First-principles data

Q: What does hybrid DFT (HSE06) give for Cd2SnZn2Te5 in P1 (Cm order with 37% unlike pairs) (remark: doubtful: it includes the strain energy of another functional's geometry)?
A: The energy relative to the Imm2 order is -3.374 meV/atom.